Q: What does DFT-HSE06 give for a (110)-oriented KLiZnP₂O₇ surface in Pmc2₁, No. 26 (top layer half a plane of K, then 2 O, from the bulk band edges)?
A: The VBM depth below vacuum is 7.58 eV.

Q: What does DFT-r2SCAN give for OsSbS in P21/c (at 600 K)?
A: The phonon frequency below which 50% of the heat is carried for a grain size of 100 nm is 93 cm⁻¹ and the phonon frequency below which 90% of the heat is carried for a grain size of 100 nm is 147 cm⁻¹.

Task: estimate the DFT-r2SCAN result for AgCuBi in C2/m.
Answer: lowest zone-center optical phonon frequency (negative if imaginary) 42.81 cm⁻¹

Task: estimate the DFT-r2SCAN result for MgOs₃B₄ in Cmcm, No. 63.
Answer: Fermi-level DOS projected onto Os 5d orbitals (per eV per Os atom) 0.49 and Fermi-level DOS projected onto B 2p orbitals (per eV per B atom) 0.14